r²SCAN gives GaSbO4 (P21/c) (at 300 K) a median free path (heat carriers) of 46 nm, a median speed (heat carriers) of 3.8 km/s and a median lifetime (heat carriers) of 11 ps.

r²SCAN gives M-type gadolinium tantalate (C2/c, no. 15) (T = 300 K) a median free path (heat carriers) of 25 nm, a median speed (heat carriers) of 2.7 km/s and a median lifetime (heat carriers) of 8.0 ps.

r²SCAN predicts that SrCa2O3 (P-3m1) (at 300 K) has a median free path (heat carriers) of 32 nm, a median speed (heat carriers) of 3.7 km/s and a median lifetime (heat carriers) of 7.6 ps.

r2SCAN+U predicts that trigonal F6MgNi2 (P-31m, no. 162) (T = 600 K) has a median free path (heat carriers) of 9.0 nm, a median speed (heat carriers) of 2.9 km/s and a median lifetime (heat carriers) of 2.7 ps.

r2SCAN+rVV10 predicts that monoclinic BiCdClO2 (P21/m, no. 11) (T = 300 K) has a median free path (heat carriers) of 16 nm, a median speed (heat carriers) of 1.8 km/s and a median lifetime (heat carriers) of 8.8 ps.

r2SCAN+U gives monoclinic FFeO3Se (P21/c, no. 14) (T = 300 K) a median free path (heat carriers) of 44 nm, a median speed (heat carriers) of 2.6 km/s and a median lifetime (heat carriers) of 13 ps.

r2SCAN+rVV10 gives monoclinic Al2Te5 (C2/m, no. 12) (T = 300 K) a median free path (heat carriers) of 21 nm, a median speed (heat carriers) of 1.5 km/s and a median lifetime (heat carriers) of 15 ps.

r²SCAN predicts that tetragonal Nb5Si3 (pentaniobium trisilicide) (I4/mcm, no. 140) (T = 300 K) has a median free path (heat carriers) of 65 nm, a median speed (heat carriers) of 3.7 km/s and a median lifetime (heat carriers) of 18 ps.

r²SCAN predicts that hexagonal CmCl3 (P63/m, no. 176) (T = 300 K) has a median free path (heat carriers) of 20 nm, a median speed (heat carriers) of 1.8 km/s and a median lifetime (heat carriers) of 8.8 ps.

r2SCAN+U gives orthorhombic Mg3MnO4 (Pmmm, no. 47) (T = 300 K) a median free path (heat carriers) of 59 nm, a median speed (heat carriers) of 5.2 km/s and a median lifetime (heat carriers) of 12 ps.

r²SCAN gives monoclinic TaON (tantalum oxynitride) (C2/m, no. 12) (T = 600 K) a median free path (heat carriers) of 18 nm, a median speed (heat carriers) of 2.8 km/s and a median lifetime (heat carriers) of 5.2 ps.

r²SCAN predicts that hexagonal B12Ga3IK3S12Sm (P6322, no. 182) (T = 300 K) has a median free path (heat carriers) of 3.4 nm, a median speed (heat carriers) of 1.6 km/s and a median lifetime (heat carriers) of 2.2 ps.

r²SCAN gives cubic Cu3Mn (Pm-3m, no. 221) (T = 300 K) a median free path (heat carriers) of 6.6 nm, a median speed (heat carriers) of 2.4 km/s and a median lifetime (heat carriers) of 3.0 ps.

r²SCAN predicts that monoclinic BaCaFeN2 (C2/m, no. 12) (T = 600 K) has a median free path (heat carriers) of 28 nm, a median speed (heat carriers) of 2.3 km/s and a median lifetime (heat carriers) of 10 ps.

r²SCAN predicts that triclinic SScSe (P-1, no. 2) (T = 300 K) has a median free path (heat carriers) of 13 nm, a median speed (heat carriers) of 2.4 km/s and a median lifetime (heat carriers) of 5.1 ps.

r²SCAN gives cubic Hf3NZn3 (Fd-3m, no. 227) (T = 300 K) a median free path (heat carriers) of 35 nm, a median speed (heat carriers) of 2.4 km/s and a median lifetime (heat carriers) of 18 ps.

r2SCAN+rVV10 predicts that monoclinic AgCuSb2Se4 (C2, no. 5) (T = 300 K) has a median free path (heat carriers) of 11 nm, a median speed (heat carriers) of 1.4 km/s and a median lifetime (heat carriers) of 6.5 ps.

r²SCAN gives tetragonal Br2Cu3O4Sr2 (I4/mmm, no. 139) (T = 300 K) a median free path (heat carriers) of 9.8 nm, a median speed (heat carriers) of 2.1 km/s and a median lifetime (heat carriers) of 5.1 ps.

r2SCAN+rVV10 gives orthorhombic AuCdCsS2 (Cmme, no. 67) (T = 300 K) a median free path (heat carriers) of 6.7 nm, a median speed (heat carriers) of 1.3 km/s and a median lifetime (heat carriers) of 5.7 ps.

r²SCAN gives triclinic B2ClLaO4 (P-1, no. 2) (T = 600 K) a median free path (heat carriers) of 2.2 nm, a median speed (heat carriers) of 3.8 km/s and a median lifetime (heat carriers) of 0.58 ps.

r²SCAN gives Sr4CaF10 (I4/m) (at 300 K) a median free path (heat carriers) of 26 nm, a median speed (heat carriers) of 2.8 km/s and a median lifetime (heat carriers) of 8.1 ps.

r²SCAN predicts that hexagonal InMnS7Y3 (P63, no. 173) (T = 600 K) has a median free path (heat carriers) of 11 nm, a median speed (heat carriers) of 2.5 km/s and a median lifetime (heat carriers) of 3.9 ps.

r2SCAN+rVV10 gives hexagonal Se8VW3 (P-6m2, no. 187) (T = 300 K) a median free path (heat carriers) of 130 nm, a median speed (heat carriers) of 2.6 km/s and a median lifetime (heat carriers) of 43 ps.

r²SCAN predicts that orthorhombic Ca3H2Pb (Cmcm, no. 63) (T = 300 K) has a median free path (heat carriers) of 35 nm, a median speed (heat carriers) of 2.1 km/s and a median lifetime (heat carriers) of 17 ps.

r²SCAN predicts that monoclinic O4SnZr (C2/c, no. 15) (T = 600 K) has a median free path (heat carriers) of 10 nm, a median speed (heat carriers) of 3.4 km/s and a median lifetime (heat carriers) of 2.6 ps.

r2SCAN+rVV10 gives tetragonal AgAl2CuTe4 (I-42m, no. 121) (T = 300 K) a median free path (heat carriers) of 66 nm, a median speed (heat carriers) of 1.7 km/s and a median lifetime (heat carriers) of 34 ps.

r²SCAN gives tetragonal DyVO4 (dysprosium vanadate) (I41/a, no. 88) (T = 300 K) a median free path (heat carriers) of 35 nm, a median speed (heat carriers) of 3.0 km/s and a median lifetime (heat carriers) of 9.4 ps.

r²SCAN gives monoclinic La2NbO6Rb (C2/m, no. 12) (T = 300 K) a median free path (heat carriers) of 35 nm, a median speed (heat carriers) of 2.6 km/s and a median lifetime (heat carriers) of 12 ps.

r²SCAN gives MgGeB2O6 (C2/c) (at 600 K) a median free path (heat carriers) of 31 nm, a median speed (heat carriers) of 5.0 km/s and a median lifetime (heat carriers) of 5.3 ps.

r²SCAN predicts that orthorhombic ClO4Sr2V (Pbcm, no. 57) (T = 300 K) has a median free path (heat carriers) of 11 nm, a median speed (heat carriers) of 2.2 km/s and a median lifetime (heat carriers) of 4.8 ps.

r2SCAN+rVV10 predicts that rhombohedral ordered Sr0.625Ca0.375Te (R-3m, no. 166) (T = 600 K) has a median free path (heat carriers) of 16 nm, a median speed (heat carriers) of 1.8 km/s and a median lifetime (heat carriers) of 8.3 ps.

r²SCAN predicts that monoclinic Ca2Li4MgN6Si2 (C2/m, no. 12) (T = 300 K) has a median free path (heat carriers) of 22 nm, a median speed (heat carriers) of 5.2 km/s and a median lifetime (heat carriers) of 3.7 ps.